compound	space group	functional	result
scheelite-type europium(II) tungstate	-	B3LYP	volume of the conventional unit cell 366.2 Å³; number of formula units Z 4
ScNbRu2Si2	Pmn21	PET-OMat-S (machine-learned potential)	cell volume V 186.2 Å³; number of formula units Z 2; volume per atom 15.52 Å³
orthorhombic Zr₂SO₃	Pmn2₁, orthorhombic	r2SCAN meta-GGA	cell volume 144.9 Å³; number of atoms in the cell 12
rhombohedral FeMn₃Ni₃	R3m, rhombohedral	PET-OMat-S (machine-learned potential)	cell volume V (hexagonal axes) 225.3 Å³; number of formula units Z 3
orthorhombic WMn₂GaB₄	Pmmm, orthorhombic	BEEF-vdW	volume of the conventional unit cell 74.82 Å³; number of atoms in the cell 8
Re(NH3)2O(OH)2·2H2O	C2/m	r2SCAN+rVV10	unit cell volume 312.8 Å³; number of formula units Z 2
tetragonal Cs₂SnGeCl₆	P4/mmm, tetragonal	PET-MAD-S 1.6 (machine-learned potential)	volume of the conventional unit cell 320.5 Å³; number of atoms in the cell 10
Sr3CoC3PN2	Pm	HSE06 hybrid DFT	unit cell volume (20 atoms) 384.0 Å³
tetragonal Hf₂RhHg₃	P4mm, tetragonal	DFT-LDA	cell volume V (Z = 1) 109.1 Å³
monoclinic Co₃BAsO₇	Cm, monoclinic	PBE+U	conventional cell volume (48 atoms) 568.8 Å³; volume per atom 11.85 Å³
PdFe	P-6m2	PET-OMat-S (machine-learned potential)	cell volume 27.71 Å³; number of atoms in the cell 2
tetragonal V₂Mn	I4/mmm, tetragonal	PET-OMat-S (machine-learned potential)	unit cell volume 74.00 Å³; number of atoms in the cell 6